DFT results

r²SCAN+rVV10 gives triclinic Br1 I7 O2 Te2 in P1 a lowest zone-center optical phonon frequency (negative if imaginary) of 14.58 cm⁻¹.
DFT-PBEsol predicts that cubic Mo1 Nb2 Ni1 in Fm-3m (on the lattice of Nb2MoRu) has a bulk modulus B_0 of 188 GPa.
DFT (r2SCAN) gives orthorhombic Hf1 N4 Ti1 V2 in Pmm2 (-1.6% uniaxial strain along [001]) an electronic density of states near the Fermi level (within about 0.2 eV) of 0.596 states/eV per atom, a strain energy of 3.405 meV/atom and a uniaxial normal stress (compression negative) of -6.973 GPa.
r²SCAN+rVV10 with HSE06 band edges gives Al_In in tetragonal Al1 In2 Sb3 in I-4m2 (in the growth that favours it most) a formation energy (charge 0, Fermi level at VBM) of 0.06 eV.